Simulation summary

Crystal; Space group; Method; Result
C15 Co2Zr; -; r2SCAN meta-GGA; "nearest neighbours (Co–Co) 2.46 Å; nearest neighbours (Zr–Co) 2.88 Å"
Y6CP2Se3; #12; r2SCAN meta-GGA; "nearest neighbours (Y–C) 2.52 Å; nearest neighbours (Y–P) 2.76 Å; nearest neighbours (Y–Se) 2.87 Å"